Simulation summary

We ran PBEsol on Mg5ZnSSe2Te3 in Pm and found that its unit-cell volume (Z = 1) is 335.4 Å³. We ran PBEsol on WVC2 in No. 156 and found that its unit-cell volume is 142.1 Å³ and its number of formula units Z is 3. We ran r2SCAN on Pr2O2Te in No. 139 and found that its unit cell volume (10 atoms) is 219.4 Å³. We ran PBEsol on Ta2O5 in No. 59 and found that its volume of the conventional unit cell is 193.5 Å³, its number of formula units Z is 2 and its volume per atom is 13.82 Å³. When EuAmZr2O7 in No. 74 is calculated with r2SCAN, the volume of the conventional unit cell (44 atoms) is 600.6 Å³ and the volume per atom is 13.65 Å³. We ran EAM (force field) on MgZr2Pt in No. 99 and found that its unit-cell volume is 82.83 Å³ and its number of formula units Z is 1. When ZrGeSi2O8 in No. 5 is calculated with MACE-MPA-0+D3(BJ) (machine-learned potential), the unit cell volume is 368.1 Å³ and the number of atoms in the cell is 24. We ran r²SCAN+rVV10 on HfV2Se6 in No. 12 and found that its unit cell volume is 407.0 Å³ and its number of atoms in the cell is 18. We ran r²SCAN+U on Li4Cr3Nb2V3O16 in No. 8 and found that its unit cell volume is 574.0 Å³ and its number of atoms in the cell is 56. We ran PBE on NiMo2O7 in No. 148 and found that its unit cell volume (hexagonal axes, 30 atoms) is 577.5 Å³. We ran r2SCAN on CuIn2WO4 in No. 2 and found that its unit cell volume is 754.1 Å³, its number of formula units Z is 6 and its volume per atom is 15.71 Å³. We ran r2SCAN on fcc Ge and found that its unit cell volume is 76.12 Å³ and its number of atoms in the cell is 4. We ran r2SCAN on FeCo3 in Immm and found that its cell volume V is 178.9 Å³, its number of atoms in the cell is 16 and its volume per atom is 11.18 Å³. When MgAl2SiAs4 in Pmc21 is calculated with r2SCAN, the unit cell volume is 740.5 Å³ and the number of formula units Z is 4. When SrAg4Sb2 in No. 166 is calculated with r2SCAN, the cell volume V (hexagonal axes, 21 atoms) is 494.3 Å³. When CaSiS3 in No. 221 is calculated with MACE-MPA-0 (machine-learned potential), the volume of the unit cell (5 atoms) is 98.22 Å³.